| Compound | Symmetry | Theory | Calculated E<sub>g</sub>^G₀W₀ [eV] |
|---|---|---|---|
| trigonal Sn<sub>2</sub>Sb<sub>2</sub>Te<sub>5</sub> | P-3m1 | G0W0@r²SCAN | 0.49 |